Computed values

compound	symmetry	theory	result
MnZnPb2O6	R3	HSE06	unit cell volume (hexagonal axes) 376.5 Å³; number of atoms in the cell 30; volume per atom 12.55 Å³
KPtAu3C6N6	P312	r2SCAN	unit cell volume 310.9 Å³; number of formula units Z 1